Computed values

At the r2SCAN with the coupling to phonons level, ScZr₇ (P-6m2, #187) (spin-orbit: if heavy) shows an electronic heat capacity coefficient calculated with r2SCAN, after any correction for spin-orbit interaction of 16.61 mJ/(mol K²).